monoclinic Tl2CeBiS4 in P2/m, #10
functional: r2SCAN+rVV10
net moment per formula unit: 0.00 μB

monoclinic La8Ga15AsO36 in Cm, #8
functional: HSE06 hybrid DFT
net moment per formula unit: 0.00 μB

KFeO2 in Pbca
functional: vdW-DF3-opt2
remark: in its own antiferromagnetic order
net moment per formula unit: 0.00 μB

cubic Mn4Rh4CoIr3Si4 in P-43m, #215
functional: HSE06 hybrid DFT
remark: another spin order may be lower
net moment per formula unit: 20.05 μB

rhombohedral Pb4GeTe5 in R3m, #160
functional: r2SCAN meta-GGA
net moment per formula unit: 0.00 μB

orthorhombic LaTe3 in Cmcm, #63
functional: r2SCAN+D4
net moment per formula unit: 0.00 μB

monoclinic K2LiPa3S8 in Cm, #8
functional: r2SCAN+rVV10
net moment per formula unit: 2.00 μB

tetragonal UOTe in P4/nmm, #129
functional: DFT (PBEsol)
net moment per formula unit: 1.99 μB

CuWO4 in P21/c
functional: HSE06 hybrid DFT
remark: not the ground state
net moment per formula unit: 1.00 μB

tetragonal Zr2TaNb6Pb in P4/mmm, #123
functional: DFT (PBEsol)
net moment per formula unit: 0.00 μB

monoclinic MnCrO4 in P2/c, #13
functional: r2SCAN+U
net moment per formula unit: 5.00 μB

KAsTe3 in P1
functional: r2SCAN meta-GGA
net moment per formula unit: 0.00 μB

cubic Sr3CaO4 in Pm-3m, #221
functional: r2SCAN meta-GGA
net moment per formula unit: 0.00 μB

LuBi(BO3)2 in Pmn21
functional: r2SCAN meta-GGA
net moment per formula unit: 0.00 μB

hexagonal Cs6NaSbPo in P-6, #174
functional: r2SCAN+rVV10
net moment per formula unit: 0.00 μB

trigonal CuGa15S16 in P3m1, #156
functional: HSE06+D3
net moment per formula unit: 0.00 μB

BaMn2Sn2 in I4/mmm
functional: DFT (PBEsol)
net moment per formula unit: 0.00 μB

Nb4CN3 in Pm-3m
functional: r2SCAN meta-GGA
net moment per formula unit: 0.00 μB

monoclinic SnSe5 in C2/m, #12
functional: r2SCAN+rVV10
net moment per formula unit: 0.00 μB

orthorhombic MnCoNi4 in Pmm2, #25
functional: r2SCAN meta-GGA
remark: doubtful: two programs disagree under PBEsol; another spin order may be lower
net moment per formula unit: 8.40 μB

monoclinic Ca3Al2P4 in C2/c, #15
functional: r2SCAN meta-GGA
net moment per formula unit: 0.00 μB

rhombohedral MnFe2Al4 in R-3m, #166
functional: HSE06 hybrid DFT
remark: another spin order may be lower
net moment per formula unit: 6.70 μB

monoclinic Na4WO5 in C2/m, #12
functional: r2SCAN meta-GGA
net moment per formula unit: 0.00 μB

trigonal Ti4SnC3 in P3m1, #156
functional: r2SCAN meta-GGA
net moment per formula unit: 0.00 μB